Calculated properties

With r²SCAN, we obtain for GeS2 in P63/mmc (remark: doubtful: it includes the strain energy of another functional's geometry) a relative energy vs. the P3121 polymorph of 451.9 meV/atom.